Formula	Symmetry	Method	Remark	Electron effective mass m* [m_0]
monoclinic CsBaTaS$_4$	P2$_1$/m	r2SCAN+rVV10	-	1.70
monoclinic K$_2$CdSiS$_4$	C2	GGA-PBEsol	doubtful: it relaxed to a cell whose proportions differ from the given one's by over 8%	0.34
monoclinic Tl$_2$Ce$_2$PaS$_6$	C2/m	r2SCAN+rVV10	-	5.20
trigonal GaBP$_2$	P3m1	GGA-PBEsol	doubtful: the gap is so narrow that the bands may be inverted	0.32
tetragonal MgGeAs$_2$	I$\bar{4}$2d	DFT-LDA	-	0.05
hexagonal LiAuC$_2$	P$\bar{6}$m2	r2SCAN meta-GGA	-	0.24
rhombohedral Na$_2$BaP$_2$O$_7$	R32	r2SCAN meta-GGA	-	0.61
triclinic C$_{26}$H$_{36}$Br$_2$N$_4$O$_6$	P$\bar{1}$	r2SCAN+rVV10	-	3.80
SnCd3SeTe3	R3m	BLYP	-	0.13
monoclinic Tl$_2$UO$_2$S$_2$	C2/m	r2SCAN+rVV10	-	6.40
monoclinic Sr$_2$Ge$_3$S$_8$	C2/m	HSE06 hybrid DFT	doubtful	0.64
Co2ScSnO6	R3	r2SCAN+U	-	2.80